First-principles data

At the r²SCAN level, MgZr2Cu [P4mm, #99] shows an imaginary dielectric function ε2 (interband only) at 0.5 eV of 46, an imaginary dielectric function ε2 (interband only) at 0.75 eV of 47, an imaginary dielectric function ε2 (interband only) at 1 eV of 41, an imaginary dielectric function ε2 (interband only) at 1.25 eV of 40, an imaginary dielectric function ε2 (interband only) at 1.5 eV of 32 and an imaginary dielectric function ε2 (interband only) at 2 eV of 24. At the r²SCAN level, FePd4Zn [P4/mmm, #123] shows a net spin moment of 0.00 μB per atom.